BLYP predicts that orthorhombic Sr3In2SnGe (Imm2, #44) has a cell volume V (14 atoms) of 487.0 Å³. DFT-r2SCAN predicts that rhombohedral GdUN2 (R-3m, #166) has a cell volume V (hexagonal axes) of 181.0 Å³, a number of atoms in the cell of 12 and a volume per atom of 15.08 Å³. EAM (force field) predicts that tetragonal TiNiCuAl (P4mm, #99) (remark: doubtful: it relaxed to a cell whose proportions differ from the given one's by over 8%) has a unit cell volume (4 atoms) of 57.48 Å³ and a volume per atom of 14.37 Å³. DFT-PBEsol gives tetragonal AgIrCo2 (P4/mmm, #123) a unit-cell volume of 51.95 Å³ and a number of atoms in the cell of 4. SevenNet-0 (machine-learned potential) gives orthorhombic Y2HfO5 (Cmcm, #63) a volume of the unit cell of 506.2 Å³ and a number of atoms in the cell of 32. CHGNet 0.3.0 (machine-learned potential) gives tetragonal Co5PtCu (I4mm, #107) a volume of the unit cell (14 atoms) of 165.1 Å³. MACE-MPA-0 (machine-learned potential) predicts that Pb2CdSe2Te (P-3m1) has a cell volume V of 176.4 Å³ and a number of formula units Z of 1. DFT-r2SCAN predicts that tetragonal lead sulfate (I-42m, #121) has a volume of the unit cell of 177.2 Å³ and a number of atoms in the cell of 12. rSCAN predicts that hexagonal Nb5MoN6 (P-6m2, #187) has a volume of the unit cell (Z = 1) of 130.6 Å³. DFT (LDA) gives moncheite (platinum ditelluride) a cell volume (3 atoms) of 72.42 Å³ and a volume per atom of 24.14 Å³. DFT-PBE gives orthorhombic ZrTi2O (Cmmm, #65) a unit cell volume of 119.6 Å³ and a number of formula units Z of 2. PET-MAD-S 1.6 (machine-learned potential) gives Rb2Sn2AsBi (P3m1) a volume of the unit cell of 223.1 Å³ and a number of formula units Z of 1.